## KCuSe4 [P212121]
r2SCAN+rVV10 results
net magnetic moment per formula unit: 0.00 μB